compound; space group; theory; remark; formation energy [eV/atom]
monoclinic RuCu2Te3; Cm, No. 8; r2SCAN+rVV10; -; -0.19
tetragonal Sn4GaAu3Ba2; P-4m2, No. 115; r2SCAN; -; -0.61
rhombohedral AlGa4N2As3; R3m, No. 160; HSE06; -; -0.20
CsRbSeS; P3m1; r2SCAN+rVV10; -; -1.11
monoclinic yttrium pentaborate; P21/c, No. 14; r2SCAN; -; -2.83
PbZn3TeSe3; Pm; r2SCAN; -; -0.62
cubic IrNaRb2Cl6; Fm-3m, No. 225; PBEsol; -; -1.42
cubic NbHfSrNaO6; F-43m, No. 216; SCAN; -; -3.27
orthorhombic HoAsSe; Pnma, No. 62; r2SCAN; -; -1.66
Li2CaTiO4; I-42m; r2SCAN; -; -2.93
monoclinic BaPTe3; P21/c, No. 14; r2SCAN; -; -0.86
MgSnP2; I-42d; r2SCAN; -; -0.42
rhombohedral CuBiP2Se6; R-3, No. 148; r2SCAN+rVV10; -; -0.22
orthorhombic palladium iodate; Pbca, No. 61; vdW-DF-cx; -; -0.34
tetragonal Y3CaSi8; P-4m2, No. 115; r2SCAN; -; -0.53
monoclinic Ta2S5; C2/c, No. 15; PBEsol; -; -0.80
CdZn2As2; P42/nmc; r2SCAN; -; -0.20
hexagonal InPdHf; P-62m, No. 189; r2SCAN; -; -0.60
orthorhombic IrF2I2; Cmmm, No. 65; r2SCAN; doubtful: it includes the strain energy of another functional's geometry; -1.03
orthorhombic PtIrZr2; Pmc21, No. 26; r2SCAN; -; -1.08
rhombohedral Sn2CaSe4F2; R-3m, No. 166; r2SCAN; -; -1.66
Ba2InWO6; I4/mmm; r2SCAN+U; -; -2.64
orthorhombic NpRhCd2O8; Cmmm, No. 65; r2SCAN; -; -1.57
cubic GaMnFe2; Fm-3m, No. 225; B3LYP; -; -0.01